- RbBaSb (space group #216): r²SCAN unit cell volume (Z = 4) 536.6 Å³
- MnCu₃Zn₄ (space group #123): MACE-MPA-0 (machine-learned potential) volume of the conventional unit cell 105.1 Å³, number of atoms in the cell 8
- ZrPt₃Se₆Te₂ (space group #156): rev-vdW-DF2 unit cell volume 276.6 Å³, number of atoms in the cell 12, volume per atom 23.05 Å³
- CaIr₂C₂ (space group #70): GGA-PBEsol unit-cell volume (Z = 8) 550.9 Å³
- rock-salt stannous telluride: SevenNet-l3i5 (machine-learned potential) volume of the conventional unit cell 263.7 Å³, number of atoms in the cell 8, volume per atom 32.96 Å³
- lithium cobalt arsenate (space group #74): r2SCAN+U volume of the unit cell (Z = 4) 276.6 Å³
- Ca₃Mg₆SbP₂As₃ (space group #157): GGA-PBEsol unit cell volume 346.6 Å³, number of atoms in the cell 15
- PtCoO2 (space group R-3m): rev-vdW-DF2 unit cell volume (hexagonal axes, Z = 3) 125.0 Å³
- Os2B3C (space group Pmn21): GGA-PBE cell volume (12 atoms) 109.5 Å³
- Ba₂BiAlTe₅ (space group #36): r2SCAN+rVV10 volume of the unit cell (36 atoms) 1295 Å³
- Ba₂SnTiO₆ (space group #225): LAK unit cell volume (Z = 4) 551.0 Å³
- AgBiOS (space group #54): r2SCAN+rVV10 cell volume (16 atoms) 284.8 Å³